Simulation summary

r2SCAN with HSE06 band edges gives Sc on Ti's site in CaSc2TiO6 (R3) (in the growth that favours it most) (remark: further charges may be stable) a defect formation energy at mid-gap of -0.40 eV.
r2SCAN with HSE06 band edges gives a N vacancy (VN) in wurtzite-derived Mg₂N₃Sb (#36) (8b site (0.16, 0.17, 0.39), in equilibrium with the compound's decomposition products) (remark: further charges may be stable) a defect formation energy at mid-gap of 0.43 eV.